Calculated properties

RuOsSi₂ [Fm3̄m]
functional: DFT-PBEsol
cell volume: 199.7 Å³
number of formula units Z: 4

Pt₂Cd₂SeTe₃ [I4/mmm]
functional: DFT-PBEsol
volume of the unit cell (16 atoms): 358.4 Å³
volume per atom: 22.40 Å³

VNiPd₄ [C2/m]
functional: DFT (r2SCAN)
unit-cell volume: 168.6 Å³
number of formula units Z: 2

CaCoCu₂ [R3m]
functional: r2SCAN+rVV10
unit cell volume (hexagonal axes): 215.6 Å³
number of atoms in the cell: 12
volume per atom: 17.97 Å³

Na₄Ni(P₂O₇)F₂ [Imma]
functional: r2SCAN+U
volume of the unit cell: 816.0 Å³
number of atoms in the cell: 64

hexagonal iron telluride
functional: rev-vdW-DF2
cell volume V: 72.17 Å³
number of atoms in the cell: 4
volume per atom: 18.04 Å³

trirutile-type nickel tantalate
functional: RPBE
unit-cell volume: 213.7 Å³
number of formula units Z: 2

Ba₂BiSb₃S₈ [Cm]
functional: r2SCAN+D3(BJ)
unit cell volume (28 atoms): 778.7 Å³

Zn5HgSe5Te [P3m1]
functional: PET-OMat-S (machine-learned potential)
unit cell volume: 309.0 Å³
number of formula units Z: 1

Rb3InV2O8 [P-3m1]
functional: DFT (r2SCAN)
volume of the conventional unit cell (Z = 1): 233.2 Å³

TiTaCo₂ [P4/mmm]
functional: EAM (force field)
unit-cell volume (Z = 1): 56.12 Å³

TbMnSb₂ [P4/nmm]
functional: PET-OMat-S (machine-learned potential)
unit cell volume: 192.1 Å³
number of formula units Z: 2

ZrCuAl [P-62m]
functional: EAM (force field)
remark: doubtful: it relaxed to a cell whose proportions differ from the given one's by over 8%
cell volume V (Z = 3): 148.3 Å³
volume per atom: 16.48 Å³

β-cesium chloride
functional: PBE+D3
unit cell volume (Z = 4): 364.9 Å³

ThRu₂Ga₂ [I4/mmm]
functional: AM05
unit-cell volume: 177.7 Å³
number of atoms in the cell: 10

Mn2Ni [Immm]
functional: DFT (r2SCAN)
cell volume: 78.42 Å³
number of formula units Z: 2